DFT results

We ran PET-OMat-S (machine-learned potential) on rhombohedral ScIn3O6 (R3, no. 146) and found that its volume of the unit cell (hexagonal axes, 30 atoms) is 388.6 Å³.
We ran hybrid DFT (HSE06) on tetragonal Hf2TaNbN2 (P4mm, no. 99) and found that its conventional cell volume (6 atoms) is 84.41 Å³ and its volume per atom is 14.07 Å³.
When orthorhombic NaCaAs (Pnma, no. 62) is calculated with r2SCAN+rVV10, the volume of the conventional unit cell (Z = 4) is 311.6 Å³.
We ran DFT (r2SCAN) on hexagonal Zr3PS4 (P63/mmc, no. 194) and found that its volume of the unit cell is 364.2 Å³ and its number of formula units Z is 2.
We ran DFT-PBEsol on trigonal InAl3SbAs3 (P3m1, no. 156) and found that its unit-cell volume is 205.6 Å³, its number of formula units Z is 1 and its volume per atom is 25.70 Å³.
When hexagonal ScCrC2 (P63/mmc, no. 194) is calculated with DFT-PBE, the unit cell volume is 82.56 Å³ and the number of formula units Z is 2.
We ran DFT (r2SCAN) on Hf2Ti3CN4 (R-3m) and found that its unit-cell volume (hexagonal axes) is 316.0 Å³ and its number of formula units Z is 3.
When monoclinic Al3InGa2P2Sb4 (C2, no. 5) is calculated with DFT (r2SCAN), the unit cell volume is 644.5 Å³, the number of formula units Z is 2 and the volume per atom is 26.86 Å³.
We ran hybrid DFT (HSE06) on monoclinic Pt2AgGe (C2/m, no. 12) and found that its volume of the conventional unit cell (16 atoms) is 254.2 Å³.
When rhombohedral Ca4BiAsI2 (R-3m, no. 166) is calculated with r2SCAN+rVV10, the conventional cell volume (hexagonal axes, Z = 3) is 784.1 Å³.
When ilmenite-type magnesium metasilicate is calculated with DFT-PBE, the volume of the unit cell (hexagonal axes, Z = 6) is 272.1 Å³.
When tetragonal HfTa2C3 (I4/mmm, no. 139) is calculated with DFT (r2SCAN), the cell volume V is 138.2 Å³ and the number of atoms in the cell is 12.
We ran rev-vdW-DF2 on tetragonal K2CdSiSe4 (I-4, no. 82) and found that its unit cell volume is 479.7 Å³ and its number of formula units Z is 2.
We ran r2SCAN+rVV10 on monoclinic PbCdS2 (C2/m, no. 12) and found that its unit cell volume (Z = 2) is 183.6 Å³.
We ran MS2 on sodium chloride and found that its cell volume V (8 atoms) is 174.4 Å³.
When orthorhombic vanadium oxydifluoride (Fdd2, no. 43) is calculated with DFT (r2SCAN), the volume of the unit cell (Z = 16) is 1062 Å³.
When triclinic Sr3CaZn2W2O12 (P1, no. 1) is calculated with vdW-DF-C09, the cell volume is 245.0 Å³ and the number of formula units Z is 1.
We ran DFT (r2SCAN) on orthorhombic hafnium monoboride (Cmcm, no. 63) and found that its unit cell volume (Z = 4) is 103.3 Å³.
When cubic MoZn3 (Pm-3m, no. 221) is calculated with hybrid DFT (HSE06), the unit-cell volume (4 atoms) is 56.97 Å³.
We ran DFT (LDA) on In2Ge2O7 (Fd-3m) and found that its cell volume is 904.9 Å³, its number of formula units Z is 8 and its volume per atom is 10.28 Å³.
We ran DFT (r2SCAN) on trigonal Ti4NbGe3 (P-31m, no. 162) and found that its cell volume is 261.8 Å³, its number of atoms in the cell is 16 and its volume per atom is 16.36 Å³.
We ran DFT-PBEsol on monoclinic Au2SiS3 (Cc, no. 9) and found that its conventional cell volume (24 atoms) is 499.8 Å³.
When tetragonal LaPdPtGe2 (I-4m2, no. 119) is calculated with HSE12, the cell volume is 193.5 Å³, the number of formula units Z is 2 and the volume per atom is 19.35 Å³.
We ran r2SCAN+rVV10 on orthorhombic HfSnGeS4 (Pnma, no. 62) and found that its unit cell volume (28 atoms) is 629.2 Å³.
We ran DFT-PBEsol on LaGa2Sb (P4/mmm) and found that its conventional cell volume is 92.64 Å³ and its number of formula units Z is 1.
When TmPt3 (Pm-3m) is calculated with SCAN, the unit-cell volume is 64.88 Å³ and the number of atoms in the cell is 4.
When orthorhombic MnAl3Sb3Se (Pmm2, no. 25) is calculated with hybrid DFT (HSE06), the cell volume V is 227.4 Å³, the number of atoms in the cell is 8 and the volume per atom is 28.43 Å³.
When orthorhombic Ti3O3N2 (Cmcm, no. 63) is calculated with hybrid DFT (HSE06), the conventional cell volume is 362.2 Å³, the number of formula units Z is 4 and the volume per atom is 11.32 Å³.
We ran DFT-PBE on MgCd (Pmma) and found that its cell volume V is 86.52 Å³ and its number of atoms in the cell is 4.
We ran PET-OMat-S+D3(BJ) (machine-learned potential) on thiourea (CH4N2S) phase VI and found that its unit cell volume (Z = 12) is 992.3 Å³.
When wurtzite beryllium oxide (P63mc, no. 186) is calculated with DFT-PBEsol, the conventional cell volume is 27.55 Å³, the number of atoms in the cell is 4 and the volume per atom is 6.889 Å³.
When ZrO2 (Pca21) is calculated with SevenNet-l3i5 (machine-learned potential), the unit cell volume (Z = 4) is 141.8 Å³ and the volume per atom is 11.81 Å³.